First-principles data

Nd2Se3 (dineodymium triselenide) in Fddd was studied in r2SCAN meta-GGA (remark: 4f moments left out), where its magnetic moment equals 0.00 μB/formula unit.

Within r²SCAN+rVV10, SnI3F in R3m is found to have a magnetic moment of 0.00 μB/formula unit.

CoGeS3 in C2221 was studied in r2SCAN meta-GGA, where its magnetic moment equals 0.00 μB/formula unit.

Within r2SCAN meta-GGA, LiZn(CO3)(OH) in Pmn21 is found to have a net magnetic moment of 0.00 μB/formula unit.

LaCo2 in P6/mmm was studied in r2SCAN meta-GGA, where its net magnetic moment per f.u. equals 0.00 Bohr magnetons.

EuIn2As2 in P63/mmc was studied in r²SCAN+rVV10 (remark: the magnetic order is undecided), where its total magnetic moment per formula unit equals 7.0 μB.

Cs2K2Ti3F13 in P4/mmm was studied in r²SCAN+U, where its net moment per formula unit equals 0.00 μB.

Within SCAN, Heusler Co2FeIn in Fm-3m is found to have a total magnetic moment per formula unit of 5.57 μB.

Zr2SiN4 in Fd-3m was studied in r2SCAN meta-GGA, where its total spin moment equals 0.00 μB/formula unit.

Y3TcRu2 in P-3m1 was studied in r2SCAN meta-GGA, where its magnetic moment equals 0.87 μB/formula unit.

Mn2SiTe4 in P-4m2 was studied in r²SCAN+rVV10, where its magnetic moment equals 0.00 μB/formula unit.

Within r2SCAN meta-GGA, GdZn in Pm-3m is found to have a magnetic moment of 7.7 μB per formula unit.